Sr3TeSe2 (P-3m1) | r2SCAN+rVV10 | electron DOS effective mass 0.96 mₑ | 300 K effective density of conduction-band states N_C 2.4e+19 cm⁻³ | CB1–CB2 separation 1.47 eV | effective mass of a hole (m*_h) 0.87 mₑ | density of states effective mass of holes 1.4 mₑ | 300 K effective density of valence-band states N_V 4.2e+19 cm⁻³